First-principles data

compound & symmetry & theory & DMC correction to the cohesive energy [eV/atom] \\
\hline
urea (CH4ON2) & P-421m & diffusion Monte Carlo on cohesion (with LDA's fixed nodes, against r2SCAN+rVV10) & -0.03 \\
PO2F & P21 & diffusion Monte Carlo on cohesion (with LDA's fixed nodes, against r2SCAN+rVV10) & -0.05 \\
Ca3AsP & Pnma & diffusion Monte Carlo on cohesion (with LDA's fixed nodes, against r2SCAN) & -0.24 \\
orthorhombic TeSeO$_{4}$ & Ima2, no. 46 & diffusion Monte Carlo on cohesion (with LDA's fixed nodes, against r2SCAN) & -0.16 \\
trigonal CaCd$_{2}$Cl$_{6}$ & P$\bar{3}$1m, no. 162 & diffusion Monte Carlo on cohesion (with LDA's fixed nodes, against r2SCAN) & -0.08 \\
hexagonal calcium monoaluminate & - & diffusion Monte Carlo on cohesion (with LDA's fixed nodes, against r2SCAN) & -0.04 \\
hexagonal perovskite Ba$_{3}$MgSb$_{2}$O$_{9}$ & - & diffusion Monte Carlo on cohesion (with LDA's fixed nodes, against r2SCAN) & -0.01 \\